First-principles data

DFT-r2SCAN gives MoRh6Zn5 (Cmmm) an absorption of a small sphere in water (400 to 700 nm) of 10 μm²/μm³ and an absorption of a small sphere in water (700 to 1350 nm) of 3.8 μm²/μm³.

DFT-r2SCAN predicts that Zn4Ni5Nb (#123) has an absorption of a small sphere in water (400 to 700 nm) of 21 μm²/μm³ and an absorption of a small sphere in water (700 to 1350 nm) of 4.6 μm²/μm³.

DFT-r2SCAN predicts that Ni2NbTiSi4 (#99) has an absorption of a small sphere in water (400 to 700 nm) of 12 μm²/μm³ and an absorption of a small sphere in water (700 to 1350 nm) of 5.4 μm²/μm³.

DFT-r2SCAN gives Zn5Rh3 (#139) an absorption of a small sphere in water (400 to 700 nm) of 21 μm²/μm³ and an absorption of a small sphere in water (700 to 1350 nm) of 5.4 μm²/μm³.

DFT-r2SCAN gives NiFeMnSi (#216) an absorption of a small sphere in water (400 to 700 nm) of 12 μm²/μm³ and an absorption of a small sphere in water (700 to 1350 nm) of 6.0 μm²/μm³.

DFT-r2SCAN predicts that Zr5SiSb3 (#193) has an absorption of a small sphere in water (400 to 700 nm) of 16 μm²/μm³ and an absorption of a small sphere in water (700 to 1350 nm) of 4.0 μm²/μm³.

DFT-r2SCAN gives In2NiCa (#63) an absorption of a small sphere in water (400 to 700 nm) of 16 μm²/μm³ and an absorption of a small sphere in water (700 to 1350 nm) of 7.0 μm²/μm³.

DFT-r2SCAN gives Cu3MgY2 (#164) an absorption of a small sphere in water (400 to 700 nm) of 29 μm²/μm³ and an absorption of a small sphere in water (700 to 1350 nm) of 6.6 μm²/μm³.

DFT-r2SCAN predicts that Ru2GdSi2 (#139) has an absorption of a small sphere in water (400 to 700 nm) of 17 μm²/μm³ and an absorption of a small sphere in water (700 to 1350 nm) of 8.1 μm²/μm³.

DFT-r2SCAN predicts that Sn7Co2La3 (#65) has an absorption of a small sphere in water (400 to 700 nm) of 14 μm²/μm³ and an absorption of a small sphere in water (700 to 1350 nm) of 5.1 μm²/μm³.

DFT-r2SCAN predicts that ordered CsAlGe0.5Si0.5 (#99) has an absorption of a small sphere in water (400 to 700 nm) of 7.8 μm²/μm³ and an absorption of a small sphere in water (700 to 1350 nm) of 3.1 μm²/μm³.

DFT-r2SCAN predicts that Ru2PdAl3 (Cmmm) has an absorption of a small sphere in water (400 to 700 nm) of 16 μm²/μm³ and an absorption of a small sphere in water (700 to 1350 nm) of 7.7 μm²/μm³.

r2SCAN+rVV10 predicts that BiY6As3P2 (#12) has an absorption of a small sphere in water (400 to 700 nm) of 12 μm²/μm³ and an absorption of a small sphere in water (700 to 1350 nm) of 4.5 μm²/μm³.

DFT-r2SCAN gives Ru3Ta (#62) an absorption of a small sphere in water (400 to 700 nm) of 7.6 μm²/μm³ and an absorption of a small sphere in water (700 to 1350 nm) of 2.6 μm²/μm³.

DFT-r2SCAN predicts that Pd7InP2Te2 (I4/mmm) has an absorption of a small sphere in water (400 to 700 nm) of 17 μm²/μm³ and an absorption of a small sphere in water (700 to 1350 nm) of 2.9 μm²/μm³.

DFT-r2SCAN gives Y2MoRu5B2 (P4/mbm) an absorption of a small sphere in water (400 to 700 nm) of 8.9 μm²/μm³ and an absorption of a small sphere in water (700 to 1350 nm) of 3.8 μm²/μm³.